First-principles data

Task: estimate the PBEsol result for PtPdCa2 (No. 225).
Answer: unit cell volume (16 atoms) 326.5 Å³

Task: estimate the PBE result for Pt2Si (I4/mmm).
Answer: cell volume 95.77 Å³ and number of atoms in the cell 6

Q: What does LDA give for Hf2ZnN (C2/m)?
A: The unit-cell volume is 116.3 Å³, the number of formula units Z is 2 and the volume per atom is 14.54 Å³.

Q: What does HSE06 give for CdO (No. 223)?
A: The unit cell volume is 243.5 Å³ and the number of formula units Z is 6.

Task: estimate the PBEsol result for LuLaO3 (No. 156).
Answer: volume of the conventional unit cell 71.43 Å³ and number of atoms in the cell 5

Q: What does PBEsol give for face-centered cubic Ir?
A: The unit-cell volume (4 atoms) is 56.33 Å³.

Task: estimate the PET-MAD-S 1.6 (machine-learned potential) result for Ba2AsH (No. 129).
Answer: conventional cell volume 230.9 Å³ and number of formula units Z 2

Task: estimate the optPBE-vdW result for InTlCaBr3Cl (No. 8).
Answer: volume of the conventional unit cell (Z = 2) 479.3 Å³

Q: What does LDA give for TaPtAs2Cl2 (Pm)?
A: The cell volume (6 atoms) is 119.8 Å³ and the volume per atom is 19.97 Å³.

Task: estimate the r2SCAN result for Co3SeS5 (P21).
Answer: cell volume V (Z = 2) 264.8 Å³

Task: estimate the PBEsol result for Ni2LiP2 (No. 139).
Answer: cell volume 126.2 Å³ and number of formula units Z 2

Task: estimate the r2SCAN result for Al3Y2 (No. 43).
Answer: unit cell volume 902.0 Å³, number of formula units Z 8 and volume per atom 22.55 Å³